Simulation summary

r2SCAN run on Al2 Cu1 Sc3 in P4/mmm, No. 123 finished: density of states within about 0.2 eV of the Fermi level = 0.574 states/eV per atom
r2SCAN+rVV10 run on In2NpCl4F2 in C2/m finished: formation energy = -2.14 eV/atom
r2SCAN+U run on W5O12 in P213 finished: bulk modulus = 58 GPa
HSE03 run on Sc2HfN in Immm finished: computed band gap = 0.00 eV